Q: What does DFT-r2SCAN give for Ca2Ag5Zn4 (Fmmm)?
A: The absorption cross section per unit volume of a small sphere in water from 400 to 700 nm is 28 μm²/μm³ and the absorption cross section per unit volume of a small sphere in water from 700 to 1350 nm is 3.2 μm²/μm³.

Q: What does HSE06 + SOC give for holes in LaScGeO5 (C2/c)?
A: The largest ratio of power factor to scattering time at 300 K is 18 ×10¹⁰ W/(m K² s), the largest ratio of power factor to scattering time at 600 K is 30 ×10¹⁰ W/(m K² s) and the largest ratio of power factor to scattering time at 900 K is 30 ×10¹⁰ W/(m K² s).

Q: What does HSE06 + SOC give for electrons in TlBa2SbO6 (Fm-3m)?
A: The absolute Seebeck coefficient S(T = 300 K) at doping level N = 1e+18 cm⁻³ is -253 μV K⁻¹, the absolute Seebeck coefficient S(T = 300 K) at doping level N = 1e+19 cm⁻³ is -93 μV K⁻¹ and the absolute Seebeck coefficient S(T = 300 K) at doping level N = 1e+20 cm⁻³ is -24 μV K⁻¹.

Q: What does DFT-HSE06 give for Li2BaGeO4 (I-42m) (remark: doubtful)?
A: The harmonic mean of the directional hole effective masses is 1.157 mₑ.

Q: What does DFT-r2SCAN give for Ba4LaTiNb3O15 (P3m1)?
A: The B_0 is 131 GPa.

Q: What does HISS give for a (010) film of NaGaO2 (about 7 Å thick)?
A: The ionization potential (IP) is 7.53 eV.

Task: estimate the r2SCAN shifted to the HSE06 gap result for Bi2TeO6 (Cmce).
Answer: n(0) 2.25, electronic dielectric constant 5.08, n(589 nm) 2.33, double refraction at long wavelengths 0.063, birefringence Δn at 589 nm 0.076 and V-number 22

Task: estimate the DFT-r2SCAN result for TaO2 (I41/a) (T/K = 300).
Answer: lattice thermal conductivity 8.9 W/(m·K), k_L (no isotope scattering) 8.9 W/(m·K), polycrystalline lattice thermal conductivity (100 nm grain size) 5.7 W/(m·K), phonon thermal diffusivity D_ph 3.3 mm²/s, isochoric heat capacity per unit volume 2.72 MJ/(m³ K) and anharmonic phonon linewidth as a percentage of phonon frequency (weighted by heat capacity) 1.7